First-principles data

ordered In₀.₅Ga₀.₅N [R3m, #160], uniaxially strained by -0.5% along [0001] by PBE+D3 -> atomic volume 13.8 Å³ per atom
MgCr4O8 [F-43m], spins ferromagnetic by PBE -> atomic volume 11.1 Å³ per atom